First-principles data

| Compound | Space group | Theory | Unit-cell volume [Å³] | Number of formula units Z |
|---|---|---|---|---|
| Hg₄SeTe₃ | P4̄m2 | r2SCAN | 272.5 | 1 |